Simulation summary

Task: estimate the r²SCAN result for Zn4AgRh3 (P4/mmm, #123).
Answer: C11 288 GPa, C12 88.8 GPa, C13 141 GPa, C33 228 GPa, C44 97.4 GPa and C66 50.1 GPa

Q: What does r²SCAN give for Li2K2P2O7 (C2/c, #15)?
A: The K 3p electron count per atom (filled states) is 6.0, the centre of gravity of the occupied K 3p states with respect to the top of the valence band is -11.15 eV, the P 3p electron count per atom (filled states) is 1.1, the centre of gravity of the occupied P 3p states with respect to the top of the valence band is -4.74 eV, the O 2p electron count per atom (filled states) is 5.1 and the centre of gravity of the occupied O 2p states with respect to the top of the valence band is -2.38 eV.

Q: What does r²SCAN give for IrRh2Ca8 (Cm, #8)?
A: The electric field gradient (EFG) V_zz at rhodium nuclei is -6.12 ×10²¹ V/m² and the asymmetry parameter of the electric field gradient at Rh is 0.17.

Task: estimate the r²SCAN result for Ru2NbHf (Pmma, #51).
Answer: density of states at the Fermi level 0.71 per eV per atom

Task: estimate the PBEsol+SOC result for SnMnTl2Cl6(11-20) surface (R-3, #148) (3.7 Å thick film) (remark: not the ground state).
Answer: conduction band minimum below the vacuum level 4.18 eV

Task: estimate the r²SCAN result for LaAg2BiO2Se2 (P4mm).
Answer: energy above the convex hull 11 meV atom⁻¹, energy of cohesion 4.29 eV/atom, mass density 7.98 g cm⁻³ and formation energy with SOC -1.400 eV/atom

Q: What does r²SCAN give for YCuAl3 (I4mm)?
A: The plasma frequency is 4.67 eV, the r.m.s. Fermi speed is 7.79 ×10⁵ m/s, the ρ_0λ product is 18.9 ×10⁻¹⁶ Ω m², the smallest intraband plasma frequency is 3.89 eV, the maximum plasma frequency is 5.01 eV and the ρλ along the most favorable axis is 17.6 ×10⁻¹⁶ Ω m².

Q: What does vdW-DF2 give for V2CaO6 (C2/m, #12) (+0.5% uniaxial strain parallel to [001])?
A: The strain energy is -0.036 meV atom⁻¹ and the applied uniaxial stress (σ > 0 for tension) is 0.303 GPa.